First-principles data

Sb$_2$Si$_4$Ti$_2$V in Cmcm, #63 by GGA-PBE -> total spin moment 0.00 μB/formula unit
As$_2$HgMg$_2$ in Ibca, #73 by r²SCAN+rVV10 -> total spin moment 0.00 μB/formula unit
CCo$_3$Ta$_3$ in Fd$\bar{3}$m, #227 by r²SCAN -> total spin moment 4.29 μB/formula unit
GeSi$_2$Ti$_5$ in I4/mcm, #140 by r²SCAN -> total spin moment 0.00 μB/formula unit
Ni$_{16}$Si$_7$W$_6$ in Fm$\bar{3}$m, #225 by GGA-PBE -> total spin moment 0.00 μB/formula unit
C$_4$Cs$_2$N$_4$Ni in I4/mcm, #140 by r²SCAN -> total spin moment 0.00 μB/formula unit
Bi$_2$Pd$_3$S$_2$ in I2$_1$3, #199 by r²SCAN -> total spin moment 0.00 μB/formula unit
CuLuS$_3$Zn in R3m, #160 by r²SCAN -> total spin moment 0.00 μB/formula unit
Rb2CuCl2Br2 in Cmce by HSE (remark: other calculations of this phase find no net moment) -> total spin moment 1.00 μB/formula unit
intermetallic LiLuPd₂ in #225 by r²SCAN -> total spin moment 0.00 μB/formula unit
Mn2Ir3(CN)7 in Cm by r²SCAN -> total spin moment 0.00 μB/formula unit
FeCo3Ni2 in P-62m by r²SCAN -> total spin moment 9.34 μB/formula unit
GeO$_6$Sn$_2$ in Pnnm, #58 by r²SCAN -> total spin moment 0.00 μB/formula unit
Bi$_2$OSe$_2$ in P4/nmm, #129 by optB86b-vdW -> total spin moment 0.00 μB/formula unit
Ca$_4$FeN$_2$NiPt$_2$ in I4/mmm, #139 by DFT-LDA (remark: another spin order may be lower) -> total spin moment 1.49 μB/formula unit
Hf$_5$N$_5$Sc in R3m, #160 by r²SCAN -> total spin moment 0.00 μB/formula unit
AsBiSnTe in R3m, #160 by r²SCAN+rVV10 -> total spin moment 0.00 μB/formula unit
PtTe$_4$V in P2/m, #10 by PBE+D3(BJ) (remark: other calculations of this phase find no net moment) -> total spin moment 1.63 μB/formula unit
Cr$_2$MoN$_3$ in P$\bar{3}$m1, #164 by GGA-PBEsol (remark: another spin order may be lower) -> total spin moment 4.83 μB/formula unit
Au$_3$Cr in Pm$\bar{3}$m, #221 by GGA-PBEsol -> total spin moment 4.48 μB/formula unit
CuC$_4$N$_2$H$_4$Cl$_2$ in C2/m, #12 by PBEsol+SOC (remark: other calculations of this phase find no net moment) -> total spin moment 1.00 μB/formula unit
Se$_4$Sn$_2$Zr in Pbam, #55 by r²SCAN+rVV10 -> total spin moment 0.00 μB/formula unit
C$_3$Li$_3$N$_9$Th in R$\bar{3}$m, #166 by r²SCAN -> total spin moment 0.00 μB/formula unit
MgO$_2$Zn in Pmc2$_1$, #26 by HSE -> total spin moment 0.00 μB/formula unit